triclinic LiMo2(PO4)3 (P-1) / r²SCAN+U / theoretical minimum vertical gap between the valence and conduction bands 1.77 eV
monoclinic Cs2NaSe2 (C2/m) / DFT-HSE06 / theoretical minimum vertical gap between the valence and conduction bands 2.13 eV / bandgap calculated with spin–orbit coupling (SOC) 2.08 eV
orthorhombic ordered Cs0.2K0.8Cl (Immm) / DFT-HSE06 / theoretical minimum vertical gap between the valence and conduction bands 6.34 eV / bandgap calculated with spin–orbit coupling (SOC) 6.28 eV
BaUTaO6 (P-31c) / DFT-HSE06 / theoretical minimum vertical gap between the valence and conduction bands 3.59 eV
tetragonal In2NpO6 (P42/mnm) / DFT-r2SCAN / theoretical minimum vertical gap between the valence and conduction bands 1.82 eV / bandgap calculated with spin–orbit coupling (SOC) 1.69 eV
AgCd2AlTe4 (I-42m) / HSE06+D3 / theoretical minimum vertical gap between the valence and conduction bands 1.97 eV / bandgap calculated with spin–orbit coupling (SOC) 1.73 eV / ρ 5.77 g/cc / energy relative to competing phases 2 meV per atom
rhombohedral YMn3(BO3)4 (R3) / r²SCAN+U / theoretical minimum vertical gap between the valence and conduction bands 1.21 eV
orthorhombic GdSeAt (Pmmn) / DFT-HSE06 / theoretical minimum vertical gap between the valence and conduction bands 2.84 eV / bandgap calculated with spin–orbit coupling (SOC) 2.32 eV
monoclinic Ga2S3 (Cc) / DFT-HSE06 / theoretical minimum vertical gap between the valence and conduction bands 2.93 eV / ρ 3.51 g/cc / energy relative to competing phases -27 meV per atom [experiment: band gap 3.2 eV, density 3.7 g/cm³ (monoclinic, 298 K)]
monoclinic Cm2O2(SO4) (C2/c) / DFT-HSE06 / theoretical minimum vertical gap between the valence and conduction bands 6.12 eV / bandgap calculated with spin–orbit coupling (SOC) 5.33 eV
triclinic K2Cu3(SeO3)4 (P-1) / r²SCAN+U / theoretical minimum vertical gap between the valence and conduction bands 2.06 eV
orthorhombic AgB3O5 (Pna21) / r²SCANh / theoretical minimum vertical gap between the valence and conduction bands 3.77 eV / bandgap calculated with spin–orbit coupling (SOC) 3.63 eV / ρ 4.41 g/cc / energy relative to competing phases 6 meV per atom
TlCuCrCl6 (C2) / DFT-HSE06 / theoretical minimum vertical gap between the valence and conduction bands 2.30 eV / bandgap calculated with spin–orbit coupling (SOC) 2.26 eV
Sr2PtNpO6 (C2/m) / DFT-HSE06 / theoretical minimum vertical gap between the valence and conduction bands 2.29 eV
LiDy2CuO2Se2 (P-4m2) / DFT-r2SCAN (remark: 4f levels left out) / theoretical minimum vertical gap between the valence and conduction bands 2.35 eV
monoclinic RbAg2BrCl2 (P21/m) / DFT-HSE06 / theoretical minimum vertical gap between the valence and conduction bands 3.19 eV / bandgap calculated with spin–orbit coupling (SOC) 3.16 eV
monoclinic Tl2Sc2ZrSe6 (C2/m) / r²SCAN+rVV10 / theoretical minimum vertical gap between the valence and conduction bands 1.52 eV / bandgap calculated with spin–orbit coupling (SOC) 0.87 eV
rhombohedral ordered BiTe0.5Se2.5 (R-3m) / r²SCAN+rVV10 / theoretical minimum vertical gap between the valence and conduction bands 0.38 eV
triclinic Y3BiO7 (P-1) / GW (G₀W₀@r²SCAN) / theoretical minimum vertical gap between the valence and conduction bands 3.69 eV / quasiparticle renormalization factor Z at the VBM 0.76 / quasiparticle weight at the conduction band minimum 0.79 / bandgap calculated with spin–orbit coupling (SOC) 3.60 eV / theoretical lowest direct energy gap with spin–orbit effects 3.72 eV
Nb2AsO6F (Imma) / DFT-HSE06 / theoretical minimum vertical gap between the valence and conduction bands 3.10 eV
orthorhombic LiGeI3 (Cmc21) / HSE06+D3 / theoretical minimum vertical gap between the valence and conduction bands 3.00 eV / ρ 4.93 g/cc / energy relative to competing phases 24 meV per atom
cubic Ag3Ge5As6 (I-43m) / DFT-HSE06 / theoretical minimum vertical gap between the valence and conduction bands 0.99 eV / bandgap calculated with spin–orbit coupling (SOC) 0.94 eV
monoclinic InMo2O7F (P2/c) / DFT-HSE06 / theoretical minimum vertical gap between the valence and conduction bands 4.40 eV / bandgap calculated with spin–orbit coupling (SOC) 3.85 eV
triclinic C9H7BrO2 (P1) / DFT-HSE06 / theoretical minimum vertical gap between the valence and conduction bands 3.70 eV / bandgap calculated with spin–orbit coupling (SOC) 3.62 eV
orthorhombic Ba2SmInTe5 (Cmc21) / RPBE (remark: 4f levels left out) / theoretical minimum vertical gap between the valence and conduction bands 0.81 eV
Ba3InRuIrO9 (P63mc) / DFT-HSE06 / theoretical minimum vertical gap between the valence and conduction bands 1.48 eV
monoclinic K3NaFeCl6 (C2/c) / DFT-HSE06 / theoretical minimum vertical gap between the valence and conduction bands 3.92 eV
monoclinic CaAcAlS4 (P21/m) / DFT-r2SCAN / theoretical minimum vertical gap between the valence and conduction bands 2.51 eV / bandgap calculated with spin–orbit coupling (SOC) 2.28 eV
monoclinic BaV3O8 (P21/m) / DFT-HSE06 / theoretical minimum vertical gap between the valence and conduction bands 3.00 eV
triclinic C14H32N2O8P2 (P-1) / DFT-HSE06 / theoretical minimum vertical gap between the valence and conduction bands 5.76 eV / bandgap calculated with spin–orbit coupling (SOC) 5.67 eV
monoclinic Ag2HgSiTe2S2 (C2) / DFT-HSE06 / theoretical minimum vertical gap between the valence and conduction bands 1.31 eV
rhombohedral RbNdIn2I6 (R3) / DFT-HSE06 (remark: 4f levels left out) / theoretical minimum vertical gap between the valence and conduction bands 2.96 eV